La4AgN (space group Pmmn); r2SCAN; reflectivity (450 nm) 44 %; reflectivity (550 nm) 55 %; reflectivity (633 nm) 54 %; reflectivity (650 nm) 54 %
Hf₂Pt₃Ru₃ (space group Pmmm, orthorhombic); MACE-MPA-0 (machine-learned potential); heat of formation -0.7 eV/atom
Chevrel-phase TlMo₆Se₈; r2SCAN; incompressibility 45 GPa
Hf₂PtNiGe₂ (space group R3m, rhombohedral); MACE-MPA-0 (machine-learned potential) (remark: without LO-TO splitting); highest phonon wavenumber at q = 0 (without LO–TO splitting) 224 cm^-1
Al2Se3 (space group Cc), -1% biaxial strain in the (001) plane; PBEsol; energy relative to the unstrained structure 1.073 meV/atom; mean in-plane stress σ∥ (positive = tensile) -0.727 GPa
Ra₃MgTa₂O₉ (space group P3̄m1, trigonal); r2SCAN; Ta NQCC (absolute value) 250 MHz; highest NQR transition frequency for Ta 53.5 MHz
Ba₂C₂I (space group P1̄, triclinic); r2SCAN+rVV10; 45 component of the elastic stiffness tensor in Voigt notation -2.3 GPa; 46 component of the elastic stiffness tensor in Voigt notation -2.9 GPa; 56 component of the elastic stiffness tensor in Voigt notation 11.0 GPa
NdOs₄P₁₂ skutterudite; r2SCAN; V/N 16 Å³/atom
Ir2Ni3 (space group R-3m), (10-11) surface, 6.8 Å film; PET-OMat-S (machine-learned potential); γ_surf 2.4 J/m^2
BaAtCl (space group Pnma, orthorhombic); r2SCAN+rVV10; EFG Vzz (Ba) 1.85 ×10²¹ V/m²; Ba quadrupolar asymmetry parameter ηQ 0.14; Ba NQCC (absolute value) 10.5 MHz; highest NQR transition frequency for Ba 5.29 MHz; EFG Vzz (At) -15.5 ×10²¹ V/m²; At quadrupolar asymmetry parameter ηQ 0.03
LiTaO₃ (lithium tantalate) (space group Pnma, orthorhombic), V_O, Wyckoff 4c, x = 0.39, y = 0.25, z = 0.69; DD-RSH-CAM (remark: further charges may be stable); (2+/1+) charge transition level above the VBM 4.79 eV; (2+/1+) charge transition level below the CBM 0.64 eV; (1+/0) charge transition level above the VBM 5.00 eV; (1+/0) charge transition level below the CBM 0.43 eV
CuCoMnO₄ (space group P4₁22, tetragonal); r2SCAN+U; electron occupation of the 3d subshell per copper atom 9.6; DOS-weighted average of E − E_VBM over occupied Cu 3d states -1.44 eV; electron occupation of the 3d subshell per cobalt atom 7.2; DOS-weighted average of E − E_VBM over occupied Co 3d states -3.07 eV; electron occupation of the 3d subshell per manganese atom 4.8; DOS-weighted average of E − E_VBM over occupied Mn 3d states -5.10 eV